Q: What does AM05+SOC give for Co2 Ni1 Pd1 (P4mm) (remark: another spin order may be lower)?
A: The magnetic moment per formula unit is 4.34 μB.

Q: What does r2SCAN+U+rVV10 give for Br2 Cl1 Mo1 (Pmmn)?
A: The magnetic moment per formula unit is 0.00 μB.

Q: What does r²SCAN give for Y17Zr6MoO36 (P1) (remark: the magnetic order is undecided)?
A: The magnetic moment per formula unit is 0.00 μB.

Q: What does r²SCAN give for B2 Mg1 O7 U1 (Pbcm)?
A: The magnetic moment per formula unit is 0.00 μB.

Task: estimate the r²SCAN result for Li2NbNi9Zn4Sb2 (I4/mmm).
Answer: magnetic moment per formula unit 0.00 μB

Q: What does r2SCAN+rVV10 give for CdInPTe (R3m)?
A: The magnetic moment per formula unit is 0.00 μB.

Task: estimate the GGA-PBEsol result for Nb3 Ti2 (I4/mmm).
Answer: magnetic moment per formula unit 0.00 μB

Task: estimate the GGA-PBEsol result for Fe3 Gd1 (R3̄m).
Answer: magnetic moment per formula unit 11.73 μB

Q: What does GGA-PBE give for La2NiTiO6 (P21/m)?
A: The magnetic moment per formula unit is 0.00 μB.

Task: estimate the r²SCAN result for Ge1 Ni2 Se3 (Imm2).
Answer: magnetic moment per formula unit 0.00 μB

Q: What does r2SCAN+rVV10 give for rock-salt LuS (Fm-3m)?
A: The magnetic moment per formula unit is 0.00 μB.

Task: estimate the GGA-PBEsol result for NaFeO3 (R-3).
Answer: magnetic moment per formula unit 0.00 μB

Task: estimate the r²SCAN result for Co2Be9Ge (P-4m2).
Answer: magnetic moment per formula unit 0.00 μB

Task: estimate the r2SCAN+rVV10 result for Bi1 Mo3 (Pm3̄n).
Answer: magnetic moment per formula unit 0.00 μB

Task: estimate the r²SCAN result for Ga7SiCN7 (R3m).
Answer: magnetic moment per formula unit 0.00 μB

Task: estimate the r2SCAN+rVV10 result for Cu8 K1 Se8 (I4/mmm).
Answer: magnetic moment per formula unit 0.00 μB

Q: What does GGA-PBEsol give for Ca1 Co2 O5 Sr1 (Pmmm) (remark: other calculations of this phase find no net moment)?
A: The magnetic moment per formula unit is 5.03 μB.

Q: What does r²SCAN give for Cd1 La2 Rh2 (P4/mbm)?
A: The magnetic moment per formula unit is 0.00 μB.

Task: estimate the r²SCAN result for Al2 Hf1 O5 (Cmcm).
Answer: magnetic moment per formula unit 0.00 μB

Q: What does HSE give for In1 Mg2 O6 Ta1 (R3)?
A: The magnetic moment per formula unit is 0.00 μB.

Task: estimate the HSE06+D3 result for Al2 Cs1 Cu1 Te6 Zn2 (C222₁).
Answer: magnetic moment per formula unit 0.00 μB

Q: What does r²SCAN give for As6 O12 W1 (R3̄)?
A: The magnetic moment per formula unit is 0.00 μB.

Q: What does vdW-DF3-opt2 give for Al1 Bi1 O3 (R3̄)?
A: The magnetic moment per formula unit is 0.00 μB.

Task: estimate the GGA-PBEsol result for Hf1 N6 V1 Zr4 (Pm) (remark: another spin order may be lower).
Answer: magnetic moment per formula unit 0.82 μB